First-principles data

Ca5AuGa4 (No. 123) was studied in r²SCAN, where its reflectance at 450 nm equals 48 %, its reflectance at 550 nm equals 64 %, its reflectance at 633 nm equals 71 % and its reflectance at 650 nm equals 72 %.
Within r²SCAN, SrCuGa3 (No. 107) is found to have a reflectance at 450 nm of 53 %, a reflectance at 550 nm of 57 %, a reflectance at 633 nm of 65 % and a reflectance at 650 nm of 66 %.
ScNi2Al5 (No. 71) was studied in r²SCAN, where its reflectance at 450 nm equals 56 %, its reflectance at 550 nm equals 62 %, its reflectance at 633 nm equals 61 % and its reflectance at 650 nm equals 61 %.
Within r²SCAN, Y3Ru2Rh (No. 65) is found to have a reflectance at 450 nm of 36 %, a reflectance at 550 nm of 44 %, a reflectance at 633 nm of 49 % and a reflectance at 650 nm of 50 %.
Within r²SCAN, Mg2PdBi (No. 51) is found to have a reflectance at 450 nm of 59 %, a reflectance at 550 nm of 58 %, a reflectance at 633 nm of 66 % and a reflectance at 650 nm of 68 %.
Within r²SCAN, TaRu2Zn (No. 123) is found to have a reflectance at 450 nm of 56 %, a reflectance at 550 nm of 52 %, a reflectance at 633 nm of 50 % and a reflectance at 650 nm of 50 %.
YPdZn (P-62m) was studied in r²SCAN, where its reflectance at 450 nm equals 46 %, its reflectance at 550 nm equals 48 %, its reflectance at 633 nm equals 59 % and its reflectance at 650 nm equals 60 %.
Sc2TiN3 (No. 139) was studied in r²SCAN, where its reflectance at 450 nm equals 25 %, its reflectance at 550 nm equals 21 %, its reflectance at 633 nm equals 12 % and its reflectance at 650 nm equals 10 %.
Mg2In5Ga2 (No. 2) was studied in r²SCAN, where its reflectance at 450 nm equals 84 %, its reflectance at 550 nm equals 84 %, its reflectance at 633 nm equals 84 % and its reflectance at 650 nm equals 84 %.
Within r²SCAN, La3Rh2Cu2Ge4 (Immm) is found to have a reflectance at 450 nm of 41 %, a reflectance at 550 nm of 43 %, a reflectance at 633 nm of 47 % and a reflectance at 650 nm of 47 %.
Within r2SCAN+rVV10, Y2InSe (No. 166) is found to have a reflectance at 450 nm of 35 %, a reflectance at 550 nm of 51 %, a reflectance at 633 nm of 56 % and a reflectance at 650 nm of 55 %.
Y8NiSn2 (C2/m) was studied in r²SCAN, where its reflectance at 450 nm equals 46 %, its reflectance at 550 nm equals 47 %, its reflectance at 633 nm equals 49 % and its reflectance at 650 nm equals 50 %.
Ca2Pd4Bi3 (No. 64) was studied in r²SCAN, where its reflectance at 450 nm equals 46 %, its reflectance at 550 nm equals 48 %, its reflectance at 633 nm equals 56 % and its reflectance at 650 nm equals 57 %.
ScCu8Ga3 (P3m1) was studied in r²SCAN, where its reflectance at 450 nm equals 65 %, its reflectance at 550 nm equals 74 %, its reflectance at 633 nm equals 73 % and its reflectance at 650 nm equals 73 %.
SrMgNiZn2 (No. 44) was studied in r²SCAN, where its reflectance at 450 nm equals 66 %, its reflectance at 550 nm equals 68 %, its reflectance at 633 nm equals 68 % and its reflectance at 650 nm equals 68 %.
Zr4Au3 (No. 139) was studied in r²SCAN, where its reflectance at 450 nm equals 57 %, its reflectance at 550 nm equals 52 %, its reflectance at 633 nm equals 53 % and its reflectance at 650 nm equals 54 %.